We ran r2SCAN with HSE06 band edges on substitutional C on the O site in argutite (GeO2) (in the growth that favours it most) (remark: further charges may be stable) and found that its formation energy for E_F in the middle of the band gap is 4.89 eV. When Sm on Th's site in ThOSe (P4/nmm) (in the growth that favours it most) is calculated with r2SCAN with HSE06 band edges, the formation energy for E_F in the middle of the band gap is -0.15 eV.